Within DFT (PBEsol), La3FeNiAu2 in Cm (remark: not the ground state) is found to have a volume of the conventional unit cell of 325.7 Å³, a number of atoms in the cell of 14 and a volume per atom of 23.26 Å³.
Within SCAN, Ta2WMoSi8 in Cmm2 is found to have a unit-cell volume of 332.1 Å³ and a number of atoms in the cell of 24.